Computed values

Crystal	Symmetry	Case	Functional	Remark	Highest-frequency Γ mode without LO–TO splitting [1/cm]
ZnNi4O5	#12	-	r2SCAN+U	without LO-TO splitting	524
Co2PdSi2	P4/mbm	-	DFT-PBEsol	without LO-TO splitting	427
Ba2ZnO3	#71	-	DFT-PBEsol	without LO-TO splitting	452
BaSrAgBi	F-43m	-	r2SCAN+rVV10	without LO-TO splitting	101
Al3PAs2	#186	-	DFT-PBEsol	without LO-TO splitting	446
BaCa4Cd	#123	(001) in-plane biaxial strain of +1.5%	DFT (r2SCAN)	without LO-TO splitting	172
Cs2AgAuS2	P-6m2	-	vdW-DF3-opt1	without LO-TO splitting	211
SrB2PtO6	#148	-	SevenNet-0 (machine-learned potential)	without LO-TO splitting	1180